Simulation summary

compound & symmetry & method & formation energy [eV per atom] \\
\hline
PrScO$_{3}$ & Pnma & MS2 & -3.6 \\
Sc$_{3}$Co$_{8}$Ge & R3m & DFT (r2SCAN) & -0.2 \\
Rb$_{3}$Nb$_{2}$AsSe$_{11}$ & Cc & MS2 & -0.8 \\
ZrCoRuSi$_{2}$ & I-4m2 & DFT (r2SCAN) & -0.8 \\